{"compound": "ZnScTe", "space_group": "R-3m", "method": "r2SCAN+rVV10", "Te 5p PDOS per atom integrated over occupied states": 4.7, "barycentre of the filled part of the Te 5p band referenced to the Fermi energy [eV]": -3.05}
{"compound": "Ge2SnTe4", "space_group": "C2/m", "system": "-2.4% biaxial strain in the (001) plane, other dimensions held", "method": "GGA-PBEsol", "DOS near EF (about ±0.2 eV) [states/eV per atom]": 0.342, "strain-induced change in total energy [meV/atom]": 10.55, "half-trace of the in-plane stress tensor (compression negative) [GPa]": -2.503}
{"compound": "LaBiO4", "space_group": "C2/c", "system": "(11-1) surface, ending in O over Bi, from the bulk band edges", "method": "r²SCAN", "conduction band minimum below the vacuum level [eV]": 5.86}
{"compound": "La5Y3O12", "space_group": "I212121", "method": "r²SCAN", "distance to the convex hull [meV/atom]": 28, "atomization energy per atom [eV/atom]": 7.03, "density ρ [g/cc]": 5.61}